With GGA-PBE, we obtain for GeMoCSn in Pmm2, No. 25 a conventional cell volume (4 atoms) of 79.95 Å³ and a volume per atom of 19.99 Å³. With GGA-PBE, we obtain for Cr3SnN in R-3m a conventional cell volume (hexagonal axes) of 186.0 Å³ and a number of formula units Z of 3. Calculations on Ga4BAs3Sb2 in R3m with SG4 yield a conventional cell volume (hexagonal axes) of 689.4 Å³ and a number of formula units Z of 3. Calculations on SnO2 (stannic oxide) in P3_221, No. 154 with PBE+D3(BJ) yield a conventional cell volume (9 atoms) of 143.1 Å³. With GGA-PBEsol, we obtain for Au2AgIn2Sn in R3m, No. 160 a conventional cell volume (hexagonal axes) of 404.8 Å³, a number of formula units Z of 3 and a volume per atom of 22.49 Å³. With r²SCAN, we obtain for TaGe9 in P-31m, No. 162 a conventional cell volume (Z = 1) of 198.2 Å³ and a volume per atom of 19.82 Å³. With DFT-LDA, we obtain for CoPd2NiGe4 in Pm a conventional cell volume (8 atoms) of 112.1 Å³. Calculations on cubic barium tin oxide in Pm-3m, No. 221 with r²SCAN yield a conventional cell volume of 70.50 Å³ and a number of atoms in the cell of 5. With r²SCAN, we obtain for SrS3 in Pc a conventional cell volume of 201.5 Å³, a number of atoms in the cell of 8 and a volume per atom of 25.19 Å³. Calculations on glaserite-type Rb3NaRu2O8 with r²SCAN yield a conventional cell volume of 251.2 Å³ and a number of atoms in the cell of 14. Calculations on RbC8 in P6/mmm with CHGNet 0.3.0 (machine-learned potential) (remark: doubtful: it relaxed to a cell whose proportions differ from the given one's by over 8%) yield a conventional cell volume of 136.7 Å³ and a number of formula units Z of 1. With MACE-MPA-0 (machine-learned potential), we obtain for Ta5VAg2 in P-4m2 a conventional cell volume (8 atoms) of 138.5 Å³.